Crystal & Space group & Functional & Result \\
\hline
Al5Ta & P6_322, No. 182 & RPBE & unit-cell volume 199.8 Å³; number of atoms in the cell 12 \\
Au6PdMg & I4/mmm, No. 139 & TM & unit-cell volume (16 atoms) 266.6 Å³ \\
rock-salt SrTe & Fm-3m & rev-vdW-DF2 & unit-cell volume 299.3 Å³; number of formula units Z 4 \\
Ca2P2Se6 & R-3 & r2SCAN+rVV10 & unit-cell volume (hexagonal axes) 803.7 Å³; number of formula units Z 3 \\
Ru4SiGe & Pmc2_1, No. 26 & HSEsol & unit-cell volume 154.9 Å³; number of formula units Z 2 \\
V2GaInO6 & Ibca, No. 73 & r2SCAN+U & unit-cell volume 876.8 Å³; number of formula units Z 8 \\
LaScGeH & I4/mmm & r2SCAN meta-GGA & unit-cell volume 319.2 Å³; number of atoms in the cell 16 \\
SbSiSe3 & R-3 & r2SCAN+rVV10 & unit-cell volume (hexagonal axes, 30 atoms) 792.3 Å³ \\
VTiB6 & Cm, No. 8 & DFT (PBEsol) & unit-cell volume 127.1 Å³; number of atoms in the cell 16 \\
hexagonal InSc3 & - & revTPSS & unit-cell volume (Z = 2) 181.0 Å³; volume per atom 22.62 Å³ \\
Zr3N4 & I-43d, No. 220 & PET-MAD-S 1.6 (machine-learned potential) & unit-cell volume 442.6 Å³; number of atoms in the cell 28 \\
PdRuHfSi2 & I-4m2, No. 119 & DFT (PBEsol) & unit-cell volume (Z = 2) 151.1 Å³ \\